Simulation summary

| Formula | Space group | System | Functional | Result |
|---|---|---|---|---|
| HfZrRh2Pd2Ag2 | Pmmm | superlattice with a 1 + 1 repeat | DFT (PBEsol) | D(E) averaged from about 0.4 eV below to about 0.4 eV above EF 0.319 states/eV per atom |
| PtSTe | Pm | substitutional Sb impurity at the Te site (Sb_{Te}) (site 1 of 4), 1 in every 8 substituted | rev-vdW-DF2 | D(E) averaged from about 0.4 eV below to about 0.4 eV above EF 0.288 states/eV per atom |
| La3Pt2 | R-3 | neutral Pt on the La site (Pt_{La}) (14-fold site), 30-atom supercell | hybrid DFT (HSE06) | D(E) averaged from about 0.4 eV below to about 0.4 eV above EF 0.712 states/eV per atom |
| Zr2Co2Al | C2/m | - | DFT (r2SCAN) | D(E) averaged from about 0.4 eV below to about 0.4 eV above EF 0.843 states/eV per atom |
| Mo5Ge3 | I4/mcm | -2.25% [110] uniaxial strain | HSEsol | D(E) averaged from about 0.4 eV below to about 0.4 eV above EF 0.503 states/eV per atom |
| Ni2AlB2 | Cmmm | - | DFT (LDA) | D(E) averaged from about 0.4 eV below to about 0.4 eV above EF 0.264 states/eV per atom |
| Sr3ZrFeRuO9 | P3m1 | - | DFT (PBEsol) | D(E) averaged from about 0.4 eV below to about 0.4 eV above EF 0.280 states/eV per atom; spin polarization around the Fermi energy -36.09 %; maximum local spin moment 1.418 μB |
| Cu6As2PS7 | Cc | middle dopant–dopant configuration | WC | D(E) averaged from about 0.4 eV below to about 0.4 eV above EF 0.333 states/eV per atom |
| Sc2Ni5Cu5 | Pmmm | - | rev-vdW-DF2 | D(E) averaged from about 0.4 eV below to about 0.4 eV above EF 0.717 states/eV per atom |
| Mg2AuAg | P4/mmm | - | r²SCAN+SOC | D(E) averaged from about 0.4 eV below to about 0.4 eV above EF 0.276 states/eV per atom |
| Zr2Fe2In | P4/mbm | Hf substituting for Zr, 1 in 12 | DFT (r2SCAN) | D(E) averaged from about 0.4 eV below to about 0.4 eV above EF 0.687 states/eV per atom; spin polarization around the Fermi energy -9.57 %; net spin magnetization integrated over the cell 19.02 μB; maximum local spin moment 2.189 μB |
| PdAu9Ag2 | P4/mmm | neutral Pd on the Ag site (Pd_{Ag}), 24-atom supercell | DFT (r2SCAN) | D(E) averaged from about 0.4 eV below to about 0.4 eV above EF 0.293 states/eV per atom |
| Cd6Se5S | P-62m | - | DFT (PBEsol) | D(E) averaged from about 0.4 eV below to about 0.4 eV above EF 0.151 states/eV per atom |
| Sc2AlSi2 | C2/m | substitutional Sb impurity at the Si site (Sb_{Si}), 1 in every 12 substituted | DFT (PBEsol) | D(E) averaged from about 0.4 eV below to about 0.4 eV above EF 0.452 states/eV per atom |
| Mg13Ag2 | P-1 | - | DFT (r2SCAN) | D(E) averaged from about 0.4 eV below to about 0.4 eV above EF 0.320 states/eV per atom |
| Au4Ag | C2/m | - | hybrid DFT (HSE06) | D(E) averaged from about 0.4 eV below to about 0.4 eV above EF 0.226 states/eV per atom |
| C6H8N2Te2 | P21/c | under 4.5 GPa | HSE06+D3(BJ) | D(E) averaged from about 0.4 eV below to about 0.4 eV above EF 0.073 states/eV per atom |
| Sc3C | R-3m | - | MGGAC | D(E) averaged from about 0.4 eV below to about 0.4 eV above EF 0.913 states/eV per atom |
| TiAl3-type Pd3In | I4/mmm | Sb substituting for Pd (site 2 of 2), 1 in 24 | r²SCAN+SOC | D(E) averaged from about 0.4 eV below to about 0.4 eV above EF 0.423 states/eV per atom |
| HfMg5 | P2/m | - | optB86b-vdW | D(E) averaged from about 0.4 eV below to about 0.4 eV above EF 0.645 states/eV per atom |
| Nb4SnC3 | P63/mmc | - | DFT (r2SCAN) | D(E) averaged from about 0.4 eV below to about 0.4 eV above EF 0.403 states/eV per atom |
| Mg3HgSe4 | Pm-3m | - | WC | D(E) averaged from about 0.4 eV below to about 0.4 eV above EF 0.116 states/eV per atom |
| Mg4MnNi7 | C2221 | middle dopant–dopant configuration | DFT (LDA) | D(E) averaged from about 0.4 eV below to about 0.4 eV above EF 0.879 states/eV per atom; maximum local spin moment 2.724 μB |
| Ba6PdN | C2/m | neutral missing Ba atom (v_{Ba}) (14-fold site), 32-atom supercell | DFT (PBEsol) | D(E) averaged from about 0.4 eV below to about 0.4 eV above EF 1.026 states/eV per atom |